Simulation summary

RbSiF5 (space group R32) / r2SCAN / cell volume (hexagonal axes, Z = 3) 350.9 Å³ / volume per atom 16.71 Å³
Pb2TaO4 (space group I4/mmm) / HSE06 / unit cell volume 213.1 Å³ / number of atoms in the cell 14 / volume per atom 15.22 Å³
ZrSi3O8 (space group Cmmm) / PET-OMAD-S (machine-learned potential) / unit cell volume 217.0 Å³ / number of atoms in the cell 24
La2Lu2Te2SeS (space group P2/m) / HSEsol / cell volume V 212.6 Å³ / number of atoms in the cell 8
Ba7Al3O2 (space group Cmmm) / PBEsol / cell volume 741.9 Å³ / number of formula units Z 2 / volume per atom 30.91 Å³
L11 AuCu / MACE-MPA-0 (machine-learned potential) / unit cell volume (hexagonal axes, 6 atoms) 92.33 Å³ / volume per atom 15.39 Å³
TaO2 (space group P-3m1) / LDA+SOC / unit cell volume 36.32 Å³ / number of atoms in the cell 3
SrZrRhAl (space group F-43m) / HSE06 / volume of the unit cell 312.3 Å³ / number of formula units Z 4 / volume per atom 19.52 Å³
LaRu2Ga2 (space group I4/mmm) / rMS-RPBEl / cell volume V 188.4 Å³ / number of atoms in the cell 10 / volume per atom 18.84 Å³
YNi2In (space group P6_3/mmc) / r2SCAN / volume of the conventional unit cell 140.9 Å³ / number of formula units Z 2
AlHfZn (space group I4mm) / LDA / cell volume (Z = 2) 97.08 Å³ / volume per atom 16.18 Å³
CrRh5 (space group P-62m) / r2SCAN / volume of the conventional unit cell (6 atoms) 79.94 Å³